Calculated properties

CuAgZn5 in #123 | DFT (r2SCAN) | shear modulus G 36.4 GPa | Young modulus 97.1 GPa | Poisson ratio 0.33 | density 7.88 g/cm³ | bulk modulus −V(∂P/∂V) 97.2 GPa | universal anisotropy index (5G_V/GR + KV/KR − 6) 1.6
C4H14F5N2Sc in #72 | r²SCAN+rVV10 | phonon free energy at 50 K 219 meV atom⁻¹ | phonon free energy at 100 K 218 meV atom⁻¹ | phonon free energy at 200 K 211 meV atom⁻¹ | phonon free energy at 298 K 201 meV atom⁻¹ | phonon free energy at 600 K 150 meV atom⁻¹ | phonon free energy at 1000 K 46 meV atom⁻¹
MnAl2(PO4)2(OH)2·8H2O in P-1 | r²SCAN+U | μ_0M_s 0.17 T
ordered MoSe1.5S0.5 in #156, S antisite on the Se site, Wyckoff position 1a at (0, 0, 0.62), chemical potentials most favourable to the defect | r²SCAN+rVV10 with HSE06 band edges | formation energy in the 0 charge state with the Fermi level at the valence band maximum -0.03 eV
Sc3Al5O12 in #230 | GW (G0W0 from r²SCAN) | calculated band gap Eg 7.02 eV
SrRhIrP2 in #119 | DFT (r2SCAN) | N(EF) 0.39 per eV per atom
Hg2IrBr8 in #12 | r²SCAN+rVV10 | Ir–Br nearest-neighbor distance 2.46 Å | Hg–Br nearest-neighbor distance 2.72 Å
Fe8Co in #139 | EAM (force field) | shear modulus (VRH average) 77.82 GPa | Young's modulus E in the Hill approximation 203.1 GPa | elastic tensor component C11 227.8 GPa | elastic tensor component C12 146.7 GPa | elastic tensor component C13 145.8 GPa | elastic tensor component C33 226.9 GPa
palladium phosphide sulfide in #60 | r²SCAN+rVV10 | one-dimensional rms displacement of Pd atoms at 298 K 0.083 Å | one-dimensional rms displacement of P atoms at 298 K 0.081 Å | one-dimensional rms displacement of S atoms at 298 K 0.086 Å
Ti2RuB2 in #127 | DFT (r2SCAN) | volume-normalized absorption cross section of a small nanosphere in water (400–700 nm) 9.3 μm²/μm³ | volume-normalized absorption cross section of a small nanosphere in water (700–1350 nm) 2.9 μm²/μm³
monoclinic germanium phosphide, Ge vacancy, Wyckoff 4i, at 0.25 0 0.71 in direct coordinates | r²SCAN+rVV10 with HSE06 band edges (remark: further charges may be stable) | E(1-/2-) - E_VBM 0.72 eV | E_CBM - E(1-/2-) 0.39 eV
takedaite (calcium orthoborate) | DFT (r2SCAN) | electron occupation of the 2p subshell per boron atom 1.0 | B 2p-band center vs. VBM (occupied states) -4.03 eV | electron occupation of the 2p subshell per oxygen atom 5.1 | O 2p-band center vs. VBM (occupied states) -2.28 eV
lithium niobate-type zinc metagermanate | hybrid DFT (HSE06) (remark: doubtful: it includes the strain energy of another functional's geometry) | formation energy -1.61 eV per atom
Rb3MnO3 in #14 | r²SCAN+U | me* 3.50 m_0
Hf8Sn in #139 | PET-OMAD-S (machine-learned potential) | formation energy -0.13 eV per atom
RhSnPb in Cmce, 1 + 1 superlattice | MACE-MPA-0 (machine-learned potential) | shear modulus (VRH average) 32.85 GPa | Young's modulus E in the Hill approximation 87.26 GPa | highest Γ-point phonon frequency of the simulation cell 177.8 cm-1 | Poisson's ratio (Voigt–Reuss–Hill average) 0.328 | polycrystalline longitudinal sound velocity 3.469 km s⁻¹ | speed of sound (shear waves, polycrystal) 1.755 km s⁻¹
In2AlSb3 in #119 | r²SCAN+rVV10 | a-axis lattice thermal conductivity at 300 K (r2SCAN, phonon BTE) 13.62 W/m·K | b-axis lattice thermal conductivity at 300 K from the Boltzmann transport equation with r2SCAN 13.62 W/m·K | κL,c(300 K) from DFT (r2SCAN) + phonon BTE 8.02 W/m·K | phonon mean-free-path at a normalised accumulated thermal conductivity of 0.5 at 300 K (Peierls–Boltzmann equation, r²SCAN) 237.1 nm | κL (avg., isotopically pure, 300 K, r2SCAN-BTE) 11.82 W/m·K | Γ_4ph/Γ_total of heat-carrying phonons at 300 K (r2SCAN, BTE) 20.2 %
TiSi2O6 in C2/c, interstitial Si, in the growth that favours it most | r²SCAN with HSE06 band edges | formation energy in the +4 charge state with the Fermi level at the valence band maximum -9.53 eV
Hf2MoIr in P4/mmm | DFT (r2SCAN) | bare intraband plasma frequency ħω_p 5.23 eV | minimum unscreened plasma energy over polarizations 4.78 eV | lowest-energy plasmon 13.90 eV | solar-weighted absorptance of an optically thick sample 41 % | T_lum (film thickness 10 nm) 23 % | bandwidth of hyperbolic dispersion 0.00 eV
1:2 ordered perovskite Sr3NiTa2O9 | hybrid DFT (HSE06) | max abs(m) in Ni atomic spheres 1.73 μ_B
CaPb4Te2Se3 in #8 | DFT (r2SCAN) | average volume per atom 31.2 A^3/atom
MgCdZn2Te4 in #38 | DFT (r2SCAN) | average volume per atom 31.4 A^3/atom
BaCaZn2Sn2 in #164, neutral Ba vacancy, 24-atom supercell, referenced to the pure elements | PET-OMAD-S (machine-learned potential) | ΔEf 2.84 eV
Ti3Ru3GeSi2 in P-62m | SevenNet-0 (machine-learned potential) | elastic tensor component C44 42.04 GPa | Poisson's ratio (Voigt–Reuss–Hill average) 0.432 | polycrystalline longitudinal sound velocity 5.163 km s⁻¹ | speed of sound (shear waves, polycrystal) 1.783 km s⁻¹ | θD from elastic constants 246.0 K